First-principles data

compound  symmetry  theory  theoretical energy gap [eV]
Nb8 Te3  R-3m, no. 166  optPBE-vdW  0.00
Ag1 Al1 Mg1  Cmcm, no. 63  r2SCAN meta-GGA  0.00
Cu1 O6 Ru1 Te1  C2/c, no. 15  r2SCAN meta-GGA  0.00
Ir1 Pt3 Si4 Sr4  I-42m, no. 121  r2SCAN meta-GGA  0.00